Simulation summary

Cr₂Ir (space group Fd3̄m, cubic) by r2SCAN => real permittivity ε′ at 633 nm 3.6, imaginary part of the relative permittivity at 633 nm 40
Sc₄PdPt₂ (space group R3̄m, rhombohedral) by r2SCAN => real permittivity ε′ at 633 nm -3.2, imaginary part of the relative permittivity at 633 nm 10